DFT results

MgAl2O4 spinel in Fd-3m, start: r²SCAN by G0W0 from r²SCAN → smallest direct quasiparticle gap from G0W0 on top of r2SCAN 8.80 eV, ΔE_g (direct minus fundamental, G0W0 from r²SCAN) 0.00 eV
YbSiN2 in P2_1/c by G0W0 from r²SCAN → smallest direct quasiparticle gap from G0W0 on top of r2SCAN 0.78 eV